Simulation summary

Within DFT (r2SCAN), Al$_{3}$AgMg$_{2}$ [R$\bar{3}$m] is found to have a reflectance trough wavelength of 610 nm and a R$_{min}$ at the reflectivity dip of 75 %.

Within DFT-PBEsol, Ga$_{2}$InYN$_{4}$ [I$\bar{4}$] ((001)-plane biaxial strain: -3.6%) is found to have an atomic volume of 13.5 Å³ per atom.

Within r2SCAN+U shifted to the HSE06 gap, NaCeMoO4 [Imma] is found to have a refractive index n$_{a}$ at 589 nm of 2.34, a refractive index n along [010] at λ = 589 nm of 2.55 and a n (E ∥ c, λ = 589 nm) of 2.64.

Electrons in ZnAl2Se4 [I-4] was studied in r2SCAN with spin–orbit coupling, where its maximum S²σ/τ at 300 K equals 8.3 ×10¹⁰ W/(m K² s), its maximum S²σ/τ at 600 K equals 28 ×10¹⁰ W/(m K² s) and its maximum S²σ/τ at 900 K equals 54 ×10¹⁰ W/(m K² s).

Na4CoPd3O8 [C2/m] was studied in r2SCAN+U, where its mean Co spin magnetic moment including the spin polarization it induces equals 1 Bohr magnetons.

C26H8F4N4S2 [P21/c] (at 1.5 GPa) was studied in rVV10 (remark: doubtful: the gap is so narrow that the bands may be inverted), where its electron band mass equals 1.51 m_e.

NiCoZr$_{4}$P$_{2}$ [Pm] was studied in DFT (r2SCAN), where its average QTAIM atomic volume of Zr equals 14.5 Å³, its average QTAIM atomic volume of Co equals 17.6 Å³, its average QTAIM atomic volume of Ni equals 17.5 Å³ and its average QTAIM atomic volume of P equals 20.1 Å³.

Within r2SCAN+rVV10 with HSE06 band edges, a TaNi$_{3}$ (100) (Pmmn)/terbium phosphate (110) (I4$_{1}$/amd) Schottky contact (remark: this method failed a lab check: a barrier's change between two metals on one substrate; 4f levels left out) is found to have a Schottky barrier to the conduction band of 3.19 eV and a Schottky barrier to the valence band of 4.72 eV.

MnCa$_{6}$O$_{8}$ [Fm$\bar{3}$m] was studied in r2SCAN+U, where its bulk/shear modulus ratio equals 1.52, its longitudinal sound velocity equals 8.00 km s⁻¹, its shear sound velocity equals 4.74 km s⁻¹, its mean sound velocity v$_{m}$ equals 5.25 km s⁻¹, its characteristic Debye temperature Θ equals 652 K and its κ$_{L}$,min equals 1.7 W m⁻¹ K⁻¹.

The (21-37) surface of Fe6Ga [R-3m] was studied in DFT (r2SCAN), where its surface formation energy equals 2.40 J/m².

NaGeP [P3m1] was studied in DFT (LDA), where its direction-averaged hole mass m$_{h}$ (harmonic mean) equals 0.446 m_e, its polycrystalline shear modulus in the Voigt-Reuss-Hill approximation equals 28.14 GPa, its E$_{VRH}$ equals 69.68 GPa, its stiffness matrix element C11 equals 115.1 GPa and its stiffness matrix element C12 equals 24.85 GPa.

V$_\text{Cl}$ in silver tetrachloroaurate [C2/c] (Wyckoff site 8f, x = 0.14, y = 0.32, z = 0.65, chemical potentials fixed by the decomposition phases) was studied in r2SCAN+rVV10 with HSE06 band edges, where its ΔH$_{f}$ (E$_{F}$ = E$_{VBM}$ + E$_{g}$/2) equals 1.15 eV.

Within an estimate of Ce³⁺'s light (r2SCAN+U ΔSCF and a learned potential's force constants, scaled to measurement), Y$_{2}$Ca$_{3}$Si$_{3}$O$_{12}$ [I4$_{1}$/acd] is found to have an estimated photon energy of 5d → 4f emission from trivalent cerium of 2.08 eV.

Within DFT (r2SCAN), a Sc$_{4}$GeS$_{3}$(101) slab [I4/mmm] (outermost layer a half-occupied layer of ScS, subsurface ScS and ScGe) is found to have a scalar surface stress ½ Tr f (positive if tensile) of 1.0 N/m.

Within r2SCAN+rVV10, C$_{8}$H$_{6}$BrN$_{3}$O$_{2}$ [P$\bar{1}$] is found to have a convex hull distance ΔE$_{hull}$ of 235 meV/atom, an E$_{coh}$ of 5.09 eV per atom and a theoretical density of 2.02 g cm⁻³.

Ag$_{3}$SbTe$_{4}$ [I$\bar{4}$2m] was studied in MACE-MPA-0 (machine-learned potential), where its B$_{0}$ equals 35 GPa.